Simulation summary

formula, space group, theory, conventional cell volume (8 atoms) [Å³], volume per atom [Å³]
caesium bromide (CsBr), "Cmcm, orthorhombic", PBE, 368.8, 46.10